When NH4I7 (space group R3m) (start: HSE06) is calculated with GW (G₀W₀@HSE06), the calculated band gap is 2.56 eV. When CrVO3(OH) (space group No. 6) is calculated with r2SCAN+U+rVV10, the energy above competing phases is 17 meV/atom.